Calculated properties

At the r²SCAN+rVV10 level, cesium sodium indium iodide (Cs<sub>2</sub>NaInI<sub>4</sub>) (P2/m) shows a distance to the next valence band of 1.21 eV. According to r²SCAN, LiMnUS4 (Imma) has a nearest neighbours (Li–S) of 2.49 Å, a nearest neighbours (Mn–S) of 2.57 Å and a nearest neighbours (U–S) of 2.57 Å.